Calculated properties

Formula  Space group  Theory  Result
cubic ScCd3Ag4  Im-3m, #229  PET-OMat-S (machine-learned potential)  unit cell volume 317.5 Å³; number of atoms in the cell 16
Hg2TaBr6  P-1  r2SCAN+rVV10  unit cell volume (Z = 2) 538.7 Å³
cubic Rb3AgCl4  Pm-3m, #221  LDA  unit cell volume (8 atoms) 231.5 Å³
rhombohedral RuFe3Sn4  R3, #146  PBEsol  unit cell volume (hexagonal axes, Z = 3) 384.1 Å³
Ruddlesden-Popper Ba2ZrO4  I4/mmm  HSE06  unit cell volume 235.2 Å³; number of atoms in the cell 14
hexagonal ScAlO3  P63/mmc, #194  LDA  unit cell volume 107.9 Å³; number of formula units Z 2; volume per atom 10.79 Å³
triclinic In12P6As3BiSb2  P1, #1  PBE  unit cell volume (Z = 1) 723.4 Å³
trigonal Fe2Ni  P-3m1, #164  PBEsol  unit cell volume (Z = 1) 33.02 Å³